First-principles data

| Formula | Symmetry | Case | Theory | Remark | Result |
|---|---|---|---|---|---|
| Sn2CrCsBr8 | P-1 | - | r2SCAN+U+rVV10 | - | ⟨μ_spin(Cr)⟩ including induced moments 3 μB |
| romarchite (tin monoxide) | - | F_O–F_O complex | r²SCAN | - | binding energy for F_O• + F_O• -> (F_O-F_O)•• (energy cost of separating the pair) -0.16 eV |
| Ni3YP2 | C2/m | - | r²SCAN | - | C11 302 GPa; C12 107 GPa; C13 117 GPa; C22 286 GPa; C23 126 GPa; C33 250 GPa |
| InMg2AgSe4 | I-42m | - | r2SCAN and r2SCAN+rVV10 | signs depend on the cell's orientation | ionic part of the EO coefficient r63 0.89 pm/V; ionic part of the EO coefficient r41 0.43 pm/V |
| C11H16BrClNOPt | P-1 | - | r2SCAN+rVV10 | - | electric field gradient Vzz at N -5.05 ×10²¹ V/m²; EFG asymmetry parameter η at the N site 0.21; magnitude of the N quadrupole coupling constant 2.50 MHz; frequency of the uppermost N NQR line 2.01 MHz; electric field gradient Vzz at O 16.1 ×10²¹ V/m²; EFG asymmetry parameter η at the O site 0.60 |
| matlockite-type barium fluorochloride | P4/nmm | - | r²SCAN | - | formation energy from the elements -3.64 eV per atom |
| Pb3GeS4 | R-3m | on the lattice of Pb3SnS4 | HSEsol+SOC | - | calculated VBM–CBM gap 0.42 eV |
| Bi2Pt2Ca | P21/m | - | r2SCAN+rVV10 | - | density of states at the Fermi level 0.43 per eV per atom |